Calculations on the Ga(010)/N-terminated tungsten carbide-type TaN(10−12) interface with r2SCAN+rVV10 yield a work of interfacial separation per unit area of 1.69 J m-2, an interfacial work of adhesion (bounded above by 2γ of the metal) of 1.69 J m-2 and an interfacial distance of 1.47 Å.
Calculations on Au14MgGe (Amm2, #38) with DFT-r2SCAN yield a ħω_p of 5.57 eV, an rms Fermi velocity ⟨v_F²⟩^(1/2) of 8.26 ×10⁵ m/s, a ρ0 × λ of 14.1 ×10⁻¹⁶ Ω m², a lowest free-carrier plasma energy of 5.45 eV, an ωp,max of 5.79 eV and a ρλ product along the best axis of 13.5 ×10⁻¹⁶ Ω m².